First-principles data

Task: estimate the r²SCAN with HSE06 band edges result for O vacancy in MoTeO6 (space group R-3) (remark: further charges may be stable).
Answer: transition level above valence band (+2/0) 1.81 eV and transition level below conduction band (+2/0) 1.06 eV

Q: What does HSE06 give for a missing Mg atom in ordered Mg0.25Zn0.75S (space group I-42m) (remark: further charges may be stable)?
A: The transition level above valence band (+4/+2) is 0.03 eV, the transition level below conduction band (+4/+2) is 3.59 eV, the transition level above valence band (+2/0) is 0.88 eV, the transition level below conduction band (+2/0) is 2.73 eV, the transition level above valence band (0/-2) is 1.29 eV and the transition level below conduction band (0/-2) is 2.32 eV.

Task: estimate the DD-RSH-CAM result for a missing O atom in Sr5V3O12F (space group P63/m) (site 6h at 0.53 0.13 0.25) (remark: further charges may be stable).
Answer: transition level above valence band (+2/+1) 3.84 eV, transition level above valence band (+1/0) 5.93 eV and transition level below conduction band (+1/0) 2.00 eV

Q: What does HSE06 give for a Mo-on-Nb substitution in Nb2O5 (space group P1) (site 1a at 0.71 0.47 0.0) (remark: further charges may be stable)?
A: The transition level above valence band (+1/0) is 2.73 eV and the transition level below conduction band (+1/0) is 0.32 eV.

Task: estimate the HSE06 result for an Al-on-Si substitution in amorphous O0.6364La0.1818Si0.1818 (mean over sites) (remark: this method failed its lab check; a learned potential made the glass; the carrier often lies away from the defect).
Answer: transition level above valence band (0/-1) 1.26 eV and transition level below conduction band (0/-1) 4.57 eV

Task: estimate the HSE06 result for Cl on O's site in Mg5(BO3)3F (space group Pnma) (site 8d at 0.01 0.14 0.81).
Answer: transition level above valence band (+1/-1) 5.09 eV and transition level below conduction band (+1/-1) 2.18 eV

Task: estimate the r²SCAN with HSE06 band edges result for a Co-on-Al substitution in 4H-AlN (site 2b at 1/3 2/3 0.25).
Answer: transition level above valence band (+2/+1) 0.60 eV, transition level below conduction band (+2/+1) 4.70 eV, transition level above valence band (+1/0) 1.30 eV, transition level below conduction band (+1/0) 4.01 eV, transition level above valence band (0/-1) 2.62 eV and transition level below conduction band (0/-1) 2.68 eV

Task: estimate the r²SCAN with HSE06 band edges result for interstitial N in Ga27As26N (space group P1).
Answer: transition level above valence band (0/-1) 0.77 eV and transition level below conduction band (0/-1) 0.30 eV

Task: estimate the r²SCAN+rVV10 with HSE06 band edges result for a Ga-on-Ge substitution in orthorhombic GeS2 (space group Fdd2) (site 8a at 0 0 0) (remark: further charges may be stable).
Answer: transition level above valence band (0/-1) 1.09 eV and transition level below conduction band (0/-1) 2.44 eV

Task: estimate the HSE06 result for substitutional Al paired with substitutional As in C (space group Fd-3m).
Answer: transition level above valence band (+2/+1) 0.52 eV, transition level below conduction band (+2/+1) 4.78 eV, transition level above valence band (+1/0) 1.10 eV and transition level below conduction band (+1/0) 4.20 eV

Task: estimate the HSE06 result for a C-on-O substitution paired with a Ca-on-Hf substitution in monoclinic HfO2 (remark: the host may rearrange around C_O–Ca_Hf(+4)).
Answer: transition level above valence band (+4/+2) 2.49 eV and transition level below conduction band (+4/+2) 3.20 eV

Q: What does r²SCAN with HSE06 band edges give for a Cl-on-O substitution in LiNbO3-type LiTaO3 (remark: further charges may be stable)?
A: The transition level above valence band (+1/0) is 4.84 eV and the transition level below conduction band (+1/0) is 0.54 eV.

Q: What does r²SCAN with HSE06 band edges give for a missing N atom in Mg3BN3 (space group P4/mmm) (site 1c at 0.5 0.5 0) (remark: further charges may be stable)?
A: The transition level above valence band (+3/+2) is 0.14 eV, the transition level below conduction band (+3/+2) is 1.12 eV, the transition level above valence band (+2/+1) is 0.87 eV, the transition level below conduction band (+2/+1) is 0.39 eV, the transition level above valence band (+1/0) is 1.24 eV and the transition level below conduction band (+1/0) is 0.02 eV.

Task: estimate the HSE06 result for a missing O atom in dmitryivanovite (CaAl2O4) (site 4e at 0.49 0.66 0.56) (remark: further charges may be stable).
Answer: transition level above valence band (+2/0) 3.79 eV and transition level below conduction band (+2/0) 2.47 eV

Q: What does r²SCAN with HSE06 band edges give for Al on Si's site in K2NiF4-type Ca2SiO4 (space group I4/mmm) (remark: further charges may be stable)?
A: The transition level above valence band (0/-1) is 0.81 eV and the transition level below conduction band (0/-1) is 5.32 eV.

Task: estimate the r²SCAN+rVV10 with HSE06 band edges result for Li on Cd's site in Rb2CdCl4 (space group I4/mmm) (remark: further charges may be stable).
Answer: transition level above valence band (0/-1) 1.72 eV and transition level below conduction band (0/-1) 2.86 eV

Task: estimate the r²SCAN with HSE06 band edges result for H at an interstitial site in TbPO4 (space group I41/amd) (remark: 4f levels left out).
Answer: transition level above valence band (+1/-1) 4.75 eV and transition level below conduction band (+1/-1) 3.13 eV

Q: What does r²SCAN with HSE06 band edges give for an Al-on-Ti substitution in PdTiO4 (space group I41md) (remark: further charges may be stable)?
A: The transition level above valence band (0/-1) is 0.12 eV and the transition level below conduction band (0/-1) is 2.04 eV.

Q: What does r²SCAN with HSE06 band edges give for an Er-on-Ca substitution in perovskite CaSnO3 (remark: further charges may be stable; 4f levels left out)?
A: The transition level above valence band (+1/0) is 4.16 eV and the transition level below conduction band (+1/0) is 0.02 eV.

Task: estimate the r²SCAN with HSE06 band edges result for Si on Ga's site in In3GaN4 (space group Cm) (remark: further charges may be stable; Its formation energy is below zero at every Fermi level, so either the crystal takes up this defect in bulk, or a competing phase that would limit it isn't listed).
Answer: transition level above valence band (+1/0) 1.00 eV and transition level below conduction band (+1/0) 0.01 eV

Task: estimate the HSE06 result for a F-on-O substitution in SrZnSn(PO4)2 (space group P-1) (site 2i at 0.17 0.49 0.39).
Answer: transition level above valence band (+1/-1) 3.10 eV and transition level below conduction band (+1/-1) 1.43 eV

Task: estimate the PBE0 result for a missing N atom paired with H at an interstitial site in β-Si3N4 (remark: the host may rearrange around v_N–H_i(0)).
Answer: transition level above valence band (+2/0) 2.03 eV and transition level above valence band (0/-2) 4.53 eV

Task: estimate the HSE06 result for Co on Mg's site in MgZnTe2 (space group P-4m2).
Answer: transition level above valence band (0/-1) 2.00 eV and transition level below conduction band (0/-1) 0.55 eV

Task: estimate the DD-RSH-CAM result for a missing N atom in B1 YN.
Answer: transition level above valence band (+3/+2) 0.20 eV and transition level below conduction band (+3/+2) 0.89 eV

Task: estimate the r2SCAN result for an In-on-Al substitution in amorphous O0.625Al0.25Hf0.125 (mean over sites) (remark: the same calculation in HSE06 failed its lab check; a learned potential made the glass).
Answer: transition level above valence band (+1/0) 0.20 eV, transition level above valence band (0/-1) 4.17 eV, transition level above valence band (-1/-2) 3.18 eV and transition level above valence band (0/-2) 3.67 eV

Task: estimate the HSE06 result for an As-on-O substitution in B-Ta2O5 (site 8f at 0.11 0.45 0.97) (remark: further charges may be stable).
Answer: transition level above valence band (+3/-1) 3.71 eV and transition level below conduction band (+3/-1) 1.00 eV

Task: estimate the HSE06 result for a N self-interstitial in CdGeN2 (space group Pna21) (remark: further charges may be stable).
Answer: transition level above valence band (+3/+2) 0.50 eV, transition level below conduction band (+3/+2) 1.77 eV, transition level above valence band (+2/+1) 0.98 eV, transition level below conduction band (+2/+1) 1.29 eV, transition level above valence band (+1/0) 1.77 eV and transition level below conduction band (+1/0) 0.49 eV

Q: What does r²SCAN with HSE06 band edges give for As on S's site in NaS2 (space group I-42d) (site 16e at 0.12 0.65 0.65)?
A: The transition level above valence band (+1/0) is 0.81 eV, the transition level below conduction band (+1/0) is 2.28 eV, the transition level above valence band (0/-1) is 1.74 eV and the transition level below conduction band (0/-1) is 1.35 eV.

Task: estimate the HSE06 result for a Mg-on-Ga substitution paired with a Zn-on-Ga substitution in beta-Ga2O3.
Answer: transition level above valence band (0/-1) 0.99 eV, transition level below conduction band (0/-1) 3.19 eV, transition level above valence band (-1/-2) 1.60 eV and transition level below conduction band (-1/-2) 2.59 eV

Task: estimate the r²SCAN with HSE06 band edges result for an In-on-Si substitution in full-Heusler Fe2TiSi.
Answer: transition level above valence band (0/-1) 0.00 eV and transition level below conduction band (0/-1) 1.93 eV

Task: estimate the HSE06 result for a Tm self-interstitial in pyrochlore Tm2Ti2O7 (remark: 4f levels left out).
Answer: transition level above valence band (+2/+1) 3.74 eV and transition level below conduction band (+2/+1) 0.67 eV

Q: What does HSE06 give for a B-on-Si substitution in defect zincblende Si3P4?
A: The transition level above valence band (0/-1) is 0.32 eV and the transition level below conduction band (0/-1) is 0.70 eV.